First-principles data

Formula; Symmetry; Method; Remark; Result
K3CeBi3Se8; R-3m, No. 166; r2SCAN+rVV10; -; "volume of the conventional unit cell (hexagonal axes) 1428 Å³; number of atoms in the cell 45"
In5AlPSb5; P1; DFT-LDA; -; "volume of the conventional unit cell 375.3 Å³; number of atoms in the cell 12; volume per atom 31.28 Å³"
C11H13FN2O5; P-1, No. 2; r2SCAN+rVV10; -; "volume of the conventional unit cell 547.8 Å³; number of formula units Z 2; volume per atom 8.560 Å³"
MgTiAuAg; F-43m; r2SCAN+rVV10; -; "volume of the conventional unit cell (16 atoms) 271.0 Å³; volume per atom 16.94 Å³"
HgZnIn4Se8; F-43m, No. 216; r2SCAN+rVV10; -; "volume of the conventional unit cell 1431 Å³; number of atoms in the cell 56"
Zr2RhB6; Pbam, No. 55; DFT (r2SCAN); -; "volume of the conventional unit cell 351.7 Å³; number of atoms in the cell 36"
Pb2SeTe; P3m1, No. 156; DFT (PBE); -; "volume of the conventional unit cell 163.5 Å³; number of formula units Z 1"
SrCe2Se4; I-42d, No. 122; DFT (r2SCAN); -; "volume of the conventional unit cell 755.2 Å³; number of atoms in the cell 28"
Sc4C3; I-43d, No. 220; r2SCAN+rVV10; -; volume of the conventional unit cell (Z = 4) 370.4 Å³
Mg6STe4Se; C2, No. 5; PET-OMat-S (machine-learned potential); -; "volume of the conventional unit cell 582.3 Å³; number of formula units Z 2; volume per atom 24.26 Å³"
PtIrCu2; Fm-3m, No. 225; DFT (PBEsol); -; "volume of the conventional unit cell 207.2 Å³; number of formula units Z 4"
TiCo3; R-3m; DFT (r2SCAN); doubtful; "volume of the conventional unit cell (hexagonal axes) 138.4 Å³; number of atoms in the cell 12"